formula  space group  functional  constant-volume heat capacity at 50 K [J/(mol K)]  constant-volume heat capacity at 100 K [J/(mol K)]  constant-volume heat capacity at 200 K [J/(mol K)]  constant-volume heat capacity at 298 K [J/(mol K)]  constant-volume heat capacity at 600 K [J/(mol K)]  constant-volume heat capacity at 1000 K [J/(mol K)]
fluoro-tremolite Ca2F2Mg5O22Si8  -  r²SCAN  47  199  472  636  846  920
BPSe4  I222  r2SCAN+rVV10  47.4  78.0  110.4  126.6  142.8  147.0